First-principles data

| crystal | symmetry | functional | result |
|---|---|---|---|
| TaPtAl | F-43m | r2SCAN | unit cell volume (12 atoms) 219.2 Å³ |
| Ga2Al3O8 | No. 12 | r2SCAN | unit cell volume 253.3 Å³; number of atoms in the cell 26 |
| Zn5S3SeTe | Imm2 | PBEsol | unit cell volume 427.5 Å³; number of atoms in the cell 20 |
| TaV8Mo | C2/m | MACE-MPA-0 (machine-learned potential) | unit cell volume (Z = 2) 282.9 Å³ |
| low cristobalite (SiO2) | - | LAK | unit cell volume (Z = 4) 166.6 Å³; volume per atom 13.88 Å³ |
| Y3Mg2Ru | No. 65 | r2SCAN | unit cell volume 596.6 Å³; number of formula units Z 4; volume per atom 24.86 Å³ |
| SrNi2Ge2 | No. 139 | SevenNet-0 (machine-learned potential) | unit cell volume (10 atoms) 181.2 Å³ |
| Zn2Sn2Bi3As | No. 5 | r2SCAN | unit cell volume 513.0 Å³; number of atoms in the cell 16; volume per atom 32.06 Å³ |
| BeZnI4 | No. 23 | HSE06+D3 | unit cell volume (Z = 2) 465.8 Å³; volume per atom 38.82 Å³ |
| AuAg2Sn2Sb | No. 166 | PET-OMAD-S (machine-learned potential) | unit cell volume (hexagonal axes, Z = 3) 406.3 Å³; volume per atom 22.57 Å³ |
| MnAl2S2Se2 | No. 1 | LDA | unit cell volume 152.2 Å³; number of atoms in the cell 7 |
| Co5CuSn2 | No. 25 | PET-OMat-S (machine-learned potential) | unit cell volume (8 atoms) 105.3 Å³ |
| Ru2PtPdNi4 | No. 25 | PET-OMAD-S (machine-learned potential) | unit cell volume 98.35 Å³; number of atoms in the cell 8 |
| TiNbGaC | No. 187 | PBEsol | unit cell volume 109.4 Å³; number of atoms in the cell 8 |
| Ni2CuZn2Ga | No. 123 | r2SCAN | unit cell volume 71.94 Å³; number of atoms in the cell 6 |
| MnRu2Sb | No. 123 | PET-OMat-S (machine-learned potential) | unit cell volume (4 atoms) 61.10 Å³ |